Formula	Space group	Functional	Unit cell volume [Å³]	Number of formula units Z
Pt2AgAuGa4	Pm	MACE-MPA-0 (machine-learned potential)	140.3	1